Within r²SCAN, TaTi$_{2}$ in Fd$\bar{3}$m, cubic is found to have a density ρ of 8.817 g/cm³, a nearest-neighbor distance averaged over all atoms of 2.793 Å, a cell length a of 7.470 Å and a Ti-site bond length averaged over the 6 nearest neighbours of 2.641 Å.

NbRu$_{3}$ in P6$_{3}$/mmc, hexagonal was studied in r2SCAN+SOC, where its atomic volume equals 14.5 Å³ per atom.

Within r2SCAN+SOC, n-type carriers in Re$_{4}$Si$_{7}$ in Cm, monoclinic (remark: The undoped crystal's own electrons and holes change the coefficient by 10 μV/K or more up to 10²⁰ per cm³ at 300 K, up to 10²⁰ at 600 K and up to 10²⁰ at 900 K, and the second set's often at heavier doping and lower temperature too. Those values, of which some even have their sign reversed, hang on the overlap, and on giving electrons and holes the same relaxation time. HSE06 gives these bands a gap of 0.25 eV) is found to have a thermopower at 600 K for a doping level of 1e+18 cm⁻³ of 2 μV K⁻¹, a thermopower at 600 K for a doping level of 1e+19 cm⁻³ of -8 μV K⁻¹, a thermopower at 600 K for a doping level of 1e+20 cm⁻³ of -92 μV K⁻¹ and a thermopower at 600 K for a doping level of 1e+21 cm⁻³ of -72 μV K⁻¹.

Cu$_{3}$ZnW$_{4}$O$_{16}$ in P1, triclinic was studied in r2SCAN+U, where its Λ$_{50}$ (r2SCAN+U phonon BTE, 300 K) equals 23.5 nm, its four-phonon scattering fraction for heat-carrying modes at 300 K from the Boltzmann transport equation with r2SCAN+U equals 12.0 % and its fraction of bulk lattice thermal conductivity retained at a grain size of 50 nm (300 K, r2SCAN+U) equals 67.4 %.

Within r²SCAN, Ti$_{4}$GaP in P4/mcc, tetragonal is found to have an interband ε$_{2}$ averaged over 800–2500 nm of 39.

Within Meep, on r2SCAN, BiPdSe in F$\bar{4}$3m, cubic is found to have a dense-line contrast of the mask of 94.0 % and a reticle-induced offset in best focus between two pitches of 9.7 nm.

Within r2SCAN+rVV10, cubic CaF$_{2}$(111) covered by cubic LaSb(100) (remark: this method failed a lab check: work of separation) is found to have a work of interfacial separation of 0.53 J/m².

Within rVV10, MnB$_{4}$ in P2$_{1}$/c, monoclinic is found to have a ΔE$_{f}$ of -0.25 eV atom⁻¹.

Within r²SCAN, HfPd$_{2}$Zn$_{2}$ in C2/c, monoclinic is found to have a ħω_p (intraband, unscreened) of 3.24 eV, a minimum unscreened plasma energy over polarizations of 2.96 eV, a lowest bulk plasmon energy of 12.19 eV, a localised surface plasmon Q factor (−ε$_{1}$/ε$_{2}$) for 633 nm light of 0.10, an opaque-surface solar absorptance α$_{sol}$ of 43 % and a luminous transmittance T$_{lum}$ for a 10 nm thin film of 24 %.

Within r2SCAN+rVV10 and r2SCAN, SrAg$_{2}$SiSe$_{4}$ in I222, orthorhombic (remark: signs depend on the cell's orientation) is found to have a piezoelectric coefficient e14 of 0.10 C/m², a piezoelectric coefficient e25 of -0.01 C/m² and a piezoelectric coefficient e36 of -0.03 C/m².

Within r²SCAN, Ba$_{2}$Mn$_{2}$Cu$_{5}$Ge$_{2}$As$_{2}$ in I4/mmm, tetragonal is found to have a density ρ of 6.17 g/cm³, an E$_{compound}$ − E$_{competing}$ phases of 111 meV per atom, an E$_{coh}$ of 3.76 eV atom⁻¹ and a density of states at the Fermi level of 0.23 per eV per atom.

Within r²SCAN, interstitial O (O$_{i}$) diffusion in CdTe (2- charge state) (remark: The lowest form's or the saddle's largest moves, in the smaller cell and then in HSE06, add up to over 0.8 Å, so HSE06's value is less sure) is found to have an E$_{mig}$ for 3D diffusion of 1.50 eV.

Within r2SCAN+rVV10, CsInThBr$_{6}$ in P$\bar{3}$1c, trigonal is found to have a Th 5f PDOS per atom integrated over occupied states of 0.6, a centre of gravity of the occupied Th 5f states with respect to the top of the valence band of -1.58 eV, a Br 4p PDOS per atom integrated over occupied states of 5.4 and a centre of gravity of the occupied Br 4p states with respect to the top of the valence band of -1.93 eV.

Y$_{3}$MgN in Pm$\bar{3}$m, cubic was studied in r²SCAN, where its L* equals 73, its a* coordinate in CIELAB color space equals -2, its yellowness (b*) equals 0.00 and its CIELAB chroma C* equals 2.

Within PBEsol, MgRuO$_{4}$ in P2$_{1}$/c, monoclinic is found to have an elastic Debye temperature θ$_{D}$ of 609.4 K.

Ta$_{6}$Nb$_{5}$Ir in Immm, orthorhombic was studied in r2SCAN+DMFT at 600 K with a fixed double counting, where its smaller of the magnetic-ion shares of the valence and conduction band edge states in DMFT, taken as 0 when no gap exists or a wide band sets it equals 0.00 %.

Within derived from HSE06, and from the study of self-trapping (r2SCAN, with the carrier's self-interaction removed), with any spin-orbit correction, NaCaBiWO$_{6}$ in Pna2$_{1}$, orthorhombic is found to have a calculated self-trapped electron level above the VBM (any SOC correction included in the gap) of 1.46 eV.

Within r2SCAN+rVV10, C$_{10}$H$_{4}$Cl$_{2}$N$_{2}$S in P$\bar{1}$, triclinic is found to have an energy separation ΔE to the next valence band of 0.19 eV.

Rb$_{3}$AgO in Pm$\bar{3}$m, cubic was studied in r²SCAN, where its bulk modulus equals 16 GPa.

Within r²SCAN, Ag2MnSiS4 in I-42m (spins up-up-down) is found to have a largest local spin magnetic moment μ$_{spin}$ of 4.234 Bohr magnetons and a ΔE vs. the calculation with initially parallel spins of -4.002 meV per Mn atom.

Within r²SCAN, BaAl$_{2}$(P$_{2}$O$_{7}$)$_{2}$ in P$\bar{1}$, triclinic is found to have a m*$_{h}$ (17° off [1$\bar{1}$0]) of 2.6 m_e, a hole effective mass at 5° from the c axis of 5.4 m_e and an effective hole mass at 22 degrees from the direction perpendicular to the a–c plane of 18 m_e.

Y$_{2}$Re$_{3}$Si$_{5}$ in P4/mnc, tetragonal was studied in r²SCAN, where its bulk modulus equals 174 GPa.

Sc$_{2}$PbSnO$_{6}$ in R3, rhombohedral (+1% biaxial strain in the (0001) plane) was studied in r²SCAN, where its frequency of the lowest Γ-point optical mode (negative values denote imaginary frequencies) equals 80.35 cm⁻¹.

Within r²SCAN, MgGa2GeO6 in C2/c is found to have a mean vibrational wavenumber of the Mg sublattice of 251 cm⁻¹, a mean vibrational wavenumber of the Ga sublattice of 246 cm⁻¹, a mean vibrational wavenumber of the Ge sublattice of 297 cm⁻¹ and a mean vibrational wavenumber of the O sublattice of 478 cm⁻¹.